Computed values

| crystal | case | method | polaron binding energy [eV] | energy level above the valence band maximum [eV] | strain energy of the distorted lattice [eV] | hopping activation energy E$_a$ [eV] |
|---|---|---|---|---|---|---|
| zinc silicate phase II | self-trapped hole (STH) | DFT (r2SCAN) | 0.47 | 1.55 | 1.08 | 0.05 |